compound, symmetry, method, unit cell volume (24 atoms) [Å³]
Pu2SOF2, I222, r2SCAN, 421.4